Computed values

Crystal  Space group  Theory  Result
hexagonal Al3Hf2Pt  P63/mmc, hexagonal  r2SCAN  energy above hull 8 meV/atom; cohesive energy 5.69 eV/atom; states at Fermi level 0.56 per eV per atom; unenhanced Sommerfeld coefficient 7.92 mJ/(mol K²); density 10.45 g/cm³; formation energy with spin-orbit coupling -0.824 eV/atom
Sc2ZrNi9  P63/mmc  r2SCAN  energy above hull 14 meV/atom; cohesive energy 5.04 eV/atom; states at Fermi level 0.84 per eV per atom; unenhanced Sommerfeld coefficient 23.8 mJ/(mol K²); density 7.63 g/cm³
tetragonal La5Y3  P4/mmm, tetragonal  r2SCAN  energy above hull 8 meV/atom; cohesive energy 3.99 eV/atom; states at Fermi level 0.99 per eV per atom; unenhanced Sommerfeld coefficient 18.64 mJ/(mol K²); density 5.46 g/cm³
orthorhombic Cr3RuV4  Pmmm, orthorhombic  r2SCAN  energy above hull 41 meV/atom; cohesive energy 4.58 eV/atom; states at Fermi level 0.55 per eV per atom; unenhanced Sommerfeld coefficient 10.32 mJ/(mol K²); density 7.43 g/cm³
monoclinic CuPdTe3  P21/m, monoclinic  r2SCAN+rVV10  energy above hull 94 meV/atom; cohesive energy 3.36 eV/atom; states at Fermi level 0.40 per eV per atom; unenhanced Sommerfeld coefficient 4.70 mJ/(mol K²); density 7.28 g/cm³; formation energy with spin-orbit coupling -0.139 eV/atom
monoclinic O6RuSr2Zn  C2/m, monoclinic  r2SCAN  energy above hull 11 meV/atom; cohesive energy 4.91 eV/atom; states at Fermi level 0.46 per eV per atom; unenhanced Sommerfeld coefficient 10.9 mJ/(mol K²); density 5.94 g/cm³
La2Pd3Zn2  Cmcm  r2SCAN  energy above hull 9 meV/atom; cohesive energy 4.05 eV/atom; states at Fermi level 0.54 per eV per atom; unenhanced Sommerfeld coefficient 8.89 mJ/(mol K²); density 8.22 g/cm³
hexagonal B3F12Mg  P63/m, hexagonal  r2SCAN+rVV10  energy above hull 69 meV/atom; cohesive energy 4.93 eV/atom; states at Fermi level 0.30 per eV per atom; unenhanced Sommerfeld coefficient 11.4 mJ/(mol K²); density 2.60 g/cm³